Crystal & Space group & Case & Functional & Result \\
\hline
RbNaCdS2 & I-4m2 & - & PBEsol & lowest optical phonon at the zone centre (negative if imaginary) 37.41 cm⁻¹; mean electronic relative permittivity 4.691; long-wavelength refractive index (mean over directions) 2.166 \\
AlGaSb (12.5% Al)/In0.4375Al0.5625P0.3125Sb0.6875 heterojunction, pseudomorphic on In0.875Ga0.125As(110) & - & - & HSE06 with spin–orbit coupling & electron barrier from the first layer into the second 0.123 eV; hole barrier from the first layer into the second 0.358 eV; calculated first layer's gap 0.729 eV; calculated second layer's gap 1.210 eV \\
CaScIn2 & P4/mmm, #123 & - & r²SCAN & resistivity times mean free path along worst axis 40.1 ×10⁻¹⁶ Ω m² \\
diaspore (aluminium oxyhydroxide) & - & n-type carriers & r²SCAN with spin–orbit coupling & Seebeck coefficient at 900 K (doping 1e+18 per cm³) -522 μV/K; Seebeck coefficient at 900 K (doping 1e+19 per cm³) -326 μV/K; Seebeck coefficient at 900 K (doping 1e+20 per cm³) -146 μV/K \\
β-silicon nitride & P6_3/m, #176 & substitutional platinum on the silicon site & HSE06 & zero phonon line (hole capture at charge -2) 3.27 eV; relaxation energy (hole capture at charge -2) 0.90 eV; mean phonon energy (hole capture at charge -2) 72 meV; lower bound on the Huang Rhys factor (hole capture at charge -2) 12.4; classical barrier to nonradiative capture (hole capture at charge -2) 1.57 eV; emission peak if radiative (hole capture at charge -2) 2.37 eV \\
AgNiTe2 & R-3m & - & r²SCAN & electrons per atom (filled shells, Ag 4d) 9.9; band centre from the Fermi level (filled shells, Ag 4d) -4.58 eV; electrons per atom (filled shells, Ni 3d) 8.8; band centre from the Fermi level (filled shells, Ni 3d) -2.21 eV; electrons per atom (filled shells, Te 5s) 1.9; band centre from the Fermi level (filled shells, Te 5s) -11.80 eV \\
Mg8PdPt2 & C2/m, #12 & - & r²SCAN & density 5.63 g/cm³; energy above competing phases 37 meV/atom; cohesive energy 3.21 eV/atom; states at Fermi level 0.34 per eV per atom \\
Rb2SrV4O12 & P4/nbm, #125 & - & r²SCAN & hole mass (in the ab plane) 8.0 m_e; hole mass (along c) 3.4 m_e \\
Ti2MnCoPt2Al2 & P-4m2, #115 & - & r²SCAN & field gradient Vzz (Ti) -0.67 ×10²¹ V/m²; field gradient's asymmetry (Ti) 0.82; quadrupole coupling size (Ti) 3.99 MHz; highest NQR line (Ti) 0.794 MHz; field gradient's asymmetry (Mn) 0.00 \\
TiAu2(101) surface & I4/mmm, #139 & outermost layer Ti, subsurface Au & r²SCAN & work function 3.53 eV \\
Na2Hf(OH)6 & R-3, #148 & - & r²SCAN+rVV10 & mean Bader charge (Na) 0.88 e; mean Bader charge (Hf) 2.77 e; mean Bader charge (O) -1.34 e; mean Bader charge (H) 0.58 e \\
SrPbCu4O4 & P-1, #2 & temperature: 300 & r²SCAN+U & lattice thermal conductivity along c at 300 K by the Boltzmann equation in r2SCAN+U 0.90 W/(m K) \\
ordered Si0.5Ge0.25Sn0.25 & P-3m1, #164 & neutral silicon on the tin site, calculated in a cell of 32 atoms & r²SCAN & calculated gap between filled and empty levels 0.197 eV \\
Hg4SSe2Te & R3m, #160 & - & r²SCAN & lowest optical phonon at the zone centre (negative if imaginary) 15.52 cm⁻¹ \\
C7H8N4Se & P21 & - & MACE-MPA-0+D3(BJ) (machine-learned potential) & shear modulus (Hill average) 5.37 GPa; Young's modulus (Hill average) 14.43 GPa; Poisson's ratio (Hill average) 0.344 \\
Y4As3 & R-3m & - & r²SCAN+rVV10 & energy of formation -1.52 eV/atom \\